Simulation summary

DFT (PBEsol) run on PrRbSe2 [R-3m], pressure: 0.5 GPa (remark: doubtful) finished: electronic DOS in a window of about ±0.2 eV centered on the Fermi energy = 2.174 states/eV per atom
r2SCAN meta-GGA run on epsilon-SnAg3, (100) slab, 9.6 Å slab finished: electronic DOS in a window of about ±0.2 eV centered on the Fermi energy = 0.267 states/eV per atom
r2SCAN meta-GGA run on Pb4AuP2 [C2/m] finished: electronic DOS in a window of about ±0.2 eV centered on the Fermi energy = 0.318 states/eV per atom
r2SCAN meta-GGA run on Al3NiW2 [R-3m], -4.5% strain applied along the [0001] axis finished: electronic DOS in a window of about ±0.2 eV centered on the Fermi energy = 0.366 states/eV per atom, energy difference ΔE with respect to the unstrained lattice = 40.76 meV atom⁻¹, longitudinal stress in uniaxial tension (+) or compression (−) = -21.76 GPa